Calculations on C9H14GdN3O10 (No. 2) with r2SCAN+rVV10 yield a V_zz(Gd) of -5.44 ×10²¹ V/m², an EFG asymmetry parameter η at the Gd site of 0.47, an absolute value of the nuclear quadrupole coupling constant of gadolinium of 167 MHz and a max. NQR freq. (Gd) of 86.6 MHz.
With r2SCAN+rVV10, we obtain for MgScInTe3 (Cmcm) a V_zz(Mg) of -0.87 ×10²¹ V/m², an EFG asymmetry parameter η at the Mg site of 0.39, an absolute value of the nuclear quadrupole coupling constant of magnesium of 4.17 MHz, a max. NQR freq. (Mg) of 1.22 MHz, a V_zz(Sc) of 2.02 ×10²¹ V/m² and an EFG asymmetry parameter η at the Sc site of 0.07.
With r2SCAN, we obtain for AgZn6Ga (R-3) a V_zz(Ga) of 5.54 ×10²¹ V/m², an EFG asymmetry parameter η at the Ga site of 0.01, an absolute value of the nuclear quadrupole coupling constant of gallium of 22.9 MHz and a max. NQR freq. (Ga) of 11.5 MHz.
With r2SCAN, we obtain for In1 Pt4 Y1 (No. 216) a V_zz(Y) of 0.00 ×10²¹ V/m² and a V_zz(In) of 0.00 ×10²¹ V/m².
With r2SCAN, we obtain for Sc2RuPdGa4 (Amm2) a V_zz(Ru) of 2.14 ×10²¹ V/m², an EFG asymmetry parameter η at the Ru site of 0.25, an absolute value of the nuclear quadrupole coupling constant of ruthenium of 23.8 MHz, a max. NQR freq. (Ru) of 7.06 MHz, a V_zz(Pd) of 7.23 ×10²¹ V/m² and an EFG asymmetry parameter η at the Pd site of 0.22.
With r2SCAN, we obtain for Ga9 Sr3 Zn2 (No. 71) a V_zz(Zn) of 1.79 ×10²¹ V/m², an EFG asymmetry parameter η at the Zn site of 0.30, an absolute value of the nuclear quadrupole coupling constant of zinc of 5.29 MHz and a max. NQR freq. (Zn) of 1.56 MHz.
Calculations on Fe6 Ge1 Si1 (No. 123) with r2SCAN yield a V_zz(Ge) of 0.44 ×10²¹ V/m², an EFG asymmetry parameter η at the Ge site of 0.00, an absolute value of the nuclear quadrupole coupling constant of germanium of 2.11 MHz, a max. NQR freq. (Ge) of 0.351 MHz, a V_zz(Si) of -0.17 ×10²¹ V/m² and an EFG asymmetry parameter η at the Si site of 0.00.
Calculations on Ba2CaB6O12 (R-3c) with r2SCAN yield a V_zz(Ba) of 9.66 ×10²¹ V/m², an EFG asymmetry parameter η at the Ba site of 0.00, an absolute value of the nuclear quadrupole coupling constant of barium of 55.1 MHz, a max. NQR freq. (Ba) of 27.5 MHz, a V_zz(Ca) of -3.63 ×10²¹ V/m² and an EFG asymmetry parameter η at the Ca site of 0.00.